Computed values

r2SCAN+rVV10 with HSE06 band edges run on Bi2OS2 in P4/nmm, interstitial H, in the growth that favours it most finished: E_form at the VBM (q = +1) = -0.07 eV, E_form at the VBM (q = 0) = 1.21 eV, E_form at the VBM (q = -1) = 3.16 eV
r2SCAN+rVV10 run on MgHg2Te3 in Cc finished: formation enthalpy = -0.44 eV atom⁻¹
r2SCAN shifted to the HSE06 gap + spin-orbit coupling run on BiLi2Na in Fm-3m, No. 225 finished: long-wavelength refractive index = 3.30, optical dielectric constant = 10.9, refractive index at 589 nm = 3.86, photon energy hν at the 1 per micron onset of direct absorption = 0.69 eV, calculated onset–gap separation (E_onset − E_gap) = 0.42 eV, photon energy hν at the 10 per micron onset of direct absorption = 2.01 eV
HSE run on C10H14Cl4 in P21, No. 4 finished: calculated minimum direct band gap = 6.00 eV, calculated Eg^SOC = 6.00 eV
r2SCAN + spin-orbit coupling run on LiPo2Sc in P-3m1, No. 164 finished: r²SCAN energy gap with spin-orbit interaction = 0.00 eV
r2SCAN+rVV10 run on GaSe2 in P-1, No. 2 finished: compression modulus = 22 GPa
r²SCAN run on RbNi2S3 in R-3m finished: me* (∥ ab) = 0.42 m₀, electron effective mass along the c axis = 1.4 m₀
r²SCAN run on Ag3PtY4 in Pmm2, No. 25 finished: interband ε2 at 3 eV = 6.2, interband ε2 at 5 eV = 5.3
r2SCAN shifted to the HSE06 gap run on CuF6V in P-1, No. 2 finished: refractive index at 589 nm in a direction 51° from the a axis = 1.74, refractive index at 589 nm for light polarized at 53° to b = 1.82, principal index of refraction at λ = 589 nm with vibration direction 39° from c = 1.88
r²SCAN run on Fe6Si in R-3m, No. 166 finished: Si magnetic moment = -0.11 μB
r²SCAN run on AlAuNb in P63/mmc, No. 194 finished: elastic stiffness C11 = 281 GPa, elastic stiffness C12 = 137 GPa, elastic stiffness C13 = 106 GPa, elastic stiffness C33 = 236 GPa, elastic stiffness C44 = 79.8 GPa
HSE run on AlAsIn2Sb2 in Pm, No. 6, neutral Al_As (next to 2 Al and 2 In), relative to the pure elements, supercell of 24 atoms (remark: doubtful: it includes the strain energy of another functional's geometry) finished: E_form = 2.62 eV